First-principles data

In2 Nb3 Zn1 [P4/mmm], at 9 GPa; PET-OMAD-S (machine-learned potential); average volume per atom 16.8 Å3/atom